Calculated properties

[TASK] cotunnite-type barium chlorobromide: calculated excess of the least direct gap over the band gap in TASK = 0.00 eV
[DFT (r2SCAN)] Sr2FeTaO6 [Fm-3m, No. 225]: energy of formation = -2.96 eV per atom
[r²SCAN+rVV10] GdSI [Pmmn, No. 59]: volume = 34.9 Å³ per atom
[DFT (r2SCAN)] BaZn(CO3)F2 [P63/m]: mean Bader basin volume (Ba) = 22.8 Å³, mean Bader basin volume (Zn) = 9.1 Å³, mean Bader basin volume (C) = 2.8 Å³, mean Bader basin volume (O) = 12.6 Å³, mean Bader basin volume (F) = 13.8 Å³
[DFT (r2SCAN)] T′-phase lanthanum copper oxide: specific heat at 300 K = 0.376 J/(g K)
[DFT (r2SCAN)] Tl3CuZn2F9 [C2/m, No. 12]: volume = 14.1 Å³ per atom
[r²SCAN+U] rutile-type manganous fluoride: density = 3.89 g/cm³, energy above competing phases = -209 meV/atom [measured: density 3.891 g/cm³ (298 K)]
[r²SCAN+rVV10] Ca4SbSe3 [Immm, No. 71]: bulk modulus = 46 GPa
[DFT (r2SCAN)] La2Ni3AgGe4 [P-4m2, No. 115]: mean interband ε2 from 800 to 2500 nm = 28
[DFT (r2SCAN)] Ba2Yb(BO3)2Cl [P2_1/m, No. 11], (101) surface plane, terminated by Cl over 2 O: outer atoms move out from slab middle (Cl) = 0.24 Å
[GW (G0W0 from r²SCAN)] SnSi4 [C2/m, No. 12]: calculated smallest direct gap = 1.001 eV
[hybrid DFT (HSE06)] monoclinic ZrO2 [P21/c], Ge on Zr's site: transition level above valence band (+1/0) = 0.58 eV, transition level below conduction band (+1/0) = 4.63 eV, transition level above valence band (0/-2) = 3.71 eV, transition level below conduction band (0/-2) = 1.50 eV
[r²SCAN+rVV10] Sr2ZnBi5 [I4mm]: bulk modulus = 26 GPa
[DFT (r2SCAN)] LaNaOSe [P4/nmm, No. 129], constrained to the LaAgOSe lattice: lowest optical phonon at the zone centre (negative if imaginary) = 71.91 cm⁻¹, mean electronic relative permittivity = 4.941, long-wavelength refractive index (mean over directions) = 2.223, birefringence (extraordinary less ordinary index) = -0.108
[r²SCAN+rVV10] La8GeAs3Se4 [R-3m]: reflectance (450 nm) = 29 %, reflectance (550 nm) = 26 %, reflectance (633 nm) = 22 %, reflectance (650 nm) = 22 %
[DFT (r2SCAN)] Bi2AmO4I [P4/mmm, No. 123]: energy above hull = 0.0 meV/atom, cohesive energy = 4.33 eV/atom, density = 9.25 g/cm³, formation energy with spin-orbit coupling = -1.801 eV/atom
[r²SCAN+rVV10 shifted to the HSE06 gap] Cs2SnSeS2 [C2/m]: refractive index at 589 nm (along b) = 2.00, refractive index at 589 nm (nearly perpendicular to the bc plane) = 2.12, refractive index at 589 nm (at 9° from c) = 2.20
[PBEsol+DMFT] GdMnTiSn2 [I-4m2, No. 119] (remark: not the ground state): largest lasting moment of a d shell in the paramagnet = 2.649 μB, largest instantaneous moment of a d shell = 3.096 μB
[DFT (r2SCAN)] CaLaIn6 [P4/mmm]: electrons per atom (filled shells, In 5p) = 2.0, band centre from the Fermi level (filled shells, In 5p) = -2.61 eV
[optB88-vdW] GaPSe4 [P-42c] (remark: without LO-TO splitting): top optical phonon = 409 cm⁻¹
[hybrid DFT (HSE06)] MgGe0.375Ti0.625O3 [R-3, No. 148], random-alloy phase: calculated band gap = 5.24 eV
[hybrid DFT (HSE06)] Pt6SnGe [P4/mmm, No. 123]: calculated band gap = 0.00 eV
[DFT (r2SCAN)] SrMgGaAl2 [Imm2, No. 44]: field gradient Vzz (Sr) = 2.54 ×10²¹ V/m², field gradient's asymmetry (Sr) = 0.03, quadrupole coupling size (Sr) = 18.7 MHz, highest NQR line (Sr) = 3.12 MHz, field gradient Vzz (Mg) = -1.08 ×10²¹ V/m², field gradient's asymmetry (Mg) = 0.23
[vdW-DF] Sr2ScBiO6 [R-3, No. 148], (11-20) surface plane, thickness t = 8.7 Å: surface ionization energy = 5.80 eV
[r²SCAN+rVV10] α-gallium monotelluride, T = 600 K: lattice thermal conductivity = 2.5 W/(m K), isotopically pure lattice thermal conductivity = 2.5 W/(m K), lattice thermal conductivity in 100 nm grains = 1.7 W/(m K), lattice thermal diffusivity = 1.9 mm²/s, isochoric heat capacity = 1.35 MJ/(m³ K), heat capacity weighted anharmonic linewidth percent of frequency = 2.0
[DFT (r2SCAN)] Th2CuAgAsPO2 [Pmm2, No. 25], m/n superlattice, m = 1, n = 1: energy of formation = -2.10 eV per atom
[DFT (r2SCAN)] Ta3Au2 [I4/mmm, No. 139]: shear modulus = 74.4 GPa, Young's modulus = 200 GPa, Poisson ratio = 0.34, density = 17.7 g/cm³, hydrostatic bulk modulus = 211 GPa, universal anisotropy index = 1.0
[DFT (r2SCAN)] barium titanium trisulfide (BaTiS3) [C2/m, No. 12], constrained to the BaHfS3 lattice: mean distance to the nearest neighbour = 2.609 Å, mean distance from the Ti site to its 6 nearest neighbours = 2.471 Å
[DFT (r2SCAN)] Ag2CrO5 [C2/c, No. 15]: largest spin moment within a sphere = 0.34 μB, mean spin splitting in the top 1 eV of filled states = 0.049 eV, mean spin splitting in the bottom 1 eV of empty states = 0.041 eV, best other order less best altermagnet = 6.6 meV per magnetic atom
[r²SCAN + SOC] Sr4BiAsO [I4mm, No. 107]: undoped Seebeck coefficient with scattering by density of states (600 K) = -556 μV/K, undoped Seebeck coefficient with scattering by density of states (900 K) = -364 μV/K
[DFT (r2SCAN)] CaRu2Al2B [P4/mmm, No. 123]: bulk modulus = 130 GPa
[r²SCAN+rVV10] Rb3CaMg2Br9 [P-3m1]: distance to the next valence band = 0.00 eV